DFT results

Compound	Symmetry	Functional	Remark	Result
hexagonal AlCo	P-6m2	PBE	another spin order may be lower	magnetic moment 0.61 μB per formula unit
monoclinic Cd2As2O7	C2/c	HSE06	-	total spin moment 0.00 μB per formula unit
Ba8CaAg3Bi4O24	Pm-3m	r²SCAN+rVV10	-	total magnetic moment per formula unit 1.78 μB
cubic MgMoF6	Fm-3m	LDA+U	another spin order may be lower	total magnetic moment per formula unit 2.0 Bohr magnetons